Simulation summary

| formula | space group | functional | result |
|---|---|---|---|
| NaMnO2 | I41/amd, #141 | r2SCAN+U | largest altermagnetic band splitting 0.30 eV; average altermagnetic (AM) splitting of opposite-spin bands 0.079 eV |
| Fe2GeO4F | C2/c, #15 | r2SCAN+U | largest altermagnetic band splitting 0.37 eV; average altermagnetic (AM) splitting of opposite-spin bands 0.100 eV; stabilization energy of the best altermagnetic state over the best non-altermagnetic state 8.0 meV per magnetic atom |